DFT results

Within DFT-r2SCAN, RuIrF6 (R-3) is found to have an isochoric heat capacity (50 K) of 26.4 J/(mol K), an isochoric heat capacity (100 K) of 69.6 J/(mol K), an isochoric heat capacity (200 K) of 130.4 J/(mol K), an isochoric heat capacity (298 K) of 160.0 J/(mol K), an isochoric heat capacity (600 K) of 188.0 J/(mol K) and an isochoric heat capacity (1000 K) of 195.2 J/(mol K).
Within r2SCAN+rVV10, Ba3Te2S (P-3m1) is found to have an isochoric heat capacity (50 K) of 84.0 J/(mol K), an isochoric heat capacity (100 K) of 126.0 J/(mol K), an isochoric heat capacity (200 K) of 142.8 J/(mol K), an isochoric heat capacity (298 K) of 146.4 J/(mol K), an isochoric heat capacity (600 K) of 148.8 J/(mol K) and an isochoric heat capacity (1000 K) of 149.4 J/(mol K).
BiI3-type ferric chloride (FeCl3) was studied in r2SCAN+U+rVV10, where its isochoric heat capacity (50 K) equals 25.6 J/(mol K), its isochoric heat capacity (100 K) equals 57.6 J/(mol K), its isochoric heat capacity (200 K) equals 84.4 J/(mol K), its isochoric heat capacity (298 K) equals 92.0 J/(mol K), its isochoric heat capacity (600 K) equals 97.6 J/(mol K) and its isochoric heat capacity (1000 K) equals 99.2 J/(mol K). When it is measured, the heat capacity is 96.65 J/(mol K) (298 K).
Within DFT-r2SCAN, monoclinic Ag2SiS3 (No. 14) is found to have an isochoric heat capacity (50 K) of 53.4 J/(mol K), an isochoric heat capacity (100 K) of 85.8 J/(mol K), an isochoric heat capacity (200 K) of 118.8 J/(mol K), an isochoric heat capacity (298 K) of 132.6 J/(mol K), an isochoric heat capacity (600 K) of 144.6 J/(mol K) and an isochoric heat capacity (1000 K) of 147.6 J/(mol K).
orthorhombic lithium hydrogen selenite (LiHSeO3) (No. 19) was studied in DFT-r2SCAN, where its isochoric heat capacity (50 K) equals 22.8 J/(mol K), its isochoric heat capacity (100 K) equals 43.8 J/(mol K), its isochoric heat capacity (200 K) equals 76.2 J/(mol K), its isochoric heat capacity (298 K) equals 96.6 J/(mol K), its isochoric heat capacity (600 K) equals 124.2 J/(mol K) and its isochoric heat capacity (1000 K) equals 136.2 J/(mol K).
Within r2SCAN+U, Li2VBr4 (Cmmm) is found to have an isochoric heat capacity (50 K) of 63.0 J/(mol K), an isochoric heat capacity (100 K) of 121.1 J/(mol K), an isochoric heat capacity (200 K) of 156.8 J/(mol K), an isochoric heat capacity (298 K) of 165.9 J/(mol K), an isochoric heat capacity (600 K) of 172.2 J/(mol K) and an isochoric heat capacity (1000 K) of 173.6 J/(mol K).
Within r2SCAN+rVV10, monoclinic BiAlS3 (No. 14) is found to have an isochoric heat capacity (50 K) of 31.0 J/(mol K), an isochoric heat capacity (100 K) of 63.0 J/(mol K), an isochoric heat capacity (200 K) of 98.5 J/(mol K), an isochoric heat capacity (298 K) of 111.5 J/(mol K), an isochoric heat capacity (600 K) of 121.0 J/(mol K) and an isochoric heat capacity (1000 K) of 123.5 J/(mol K).
Ba2As6O11 (P1) was studied in DFT-r2SCAN, where its isochoric heat capacity (50 K) equals 108 J/(mol K), its isochoric heat capacity (100 K) equals 205 J/(mol K), its isochoric heat capacity (200 K) equals 315 J/(mol K), its isochoric heat capacity (298 K) equals 374 J/(mol K), its isochoric heat capacity (600 K) equals 441 J/(mol K) and its isochoric heat capacity (1000 K) equals 462 J/(mol K).
Within r2SCAN+U, orthorhombic TaV2O6 (No. 38) is found to have an isochoric heat capacity (50 K) of 17.1 J/(mol K), an isochoric heat capacity (100 K) of 55.8 J/(mol K), an isochoric heat capacity (200 K) of 127.8 J/(mol K), an isochoric heat capacity (298 K) of 167.4 J/(mol K), an isochoric heat capacity (600 K) of 207.0 J/(mol K) and an isochoric heat capacity (1000 K) of 217.8 J/(mol K).
triclinic K2Co(SeO4)2·2H2O (No. 2) was studied in r2SCAN+U, where its isochoric heat capacity (50 K) equals 72 J/(mol K), its isochoric heat capacity (100 K) equals 158 J/(mol K), its isochoric heat capacity (200 K) equals 258 J/(mol K), its isochoric heat capacity (298 K) equals 314 J/(mol K), its isochoric heat capacity (600 K) equals 391 J/(mol K) and its isochoric heat capacity (1000 K) equals 426 J/(mol K).
Within DFT-r2SCAN, marcasite-type FeSe2 (Pnnm) is found to have an isochoric heat capacity (50 K) of 9.6 J/(mol K), an isochoric heat capacity (100 K) of 35.7 J/(mol K), an isochoric heat capacity (200 K) of 60.3 J/(mol K), an isochoric heat capacity (298 K) of 67.8 J/(mol K), an isochoric heat capacity (600 K) of 72.9 J/(mol K) and an isochoric heat capacity (1000 K) of 74.1 J/(mol K). As measured, it has a heat capacity of 72.9 J/(mol K) (298 K).
Within DFT-r2SCAN, HoMn6Sn6 (P6/mmm) is found to have an isochoric heat capacity (50 K) of 121 J/(mol K), an isochoric heat capacity (100 K) of 234 J/(mol K), an isochoric heat capacity (200 K) of 296 J/(mol K), an isochoric heat capacity (298 K) of 311 J/(mol K), an isochoric heat capacity (600 K) of 321 J/(mol K) and an isochoric heat capacity (1000 K) of 324 J/(mol K).